DFT results

crystal & space group & functional & interband ε2 (0.5 eV) & interband ε2 (0.75 eV) & interband ε2 (1 eV) & interband ε2 (1.25 eV) & interband ε2 (1.5 eV) & interband ε2 (2 eV) \\
\hline
Ca$_{3}$Rh$_{4}$P$_{4}$ & Immm & DFT-r2SCAN & 76 & 44 & 23 & 23 & 18 & 15 \\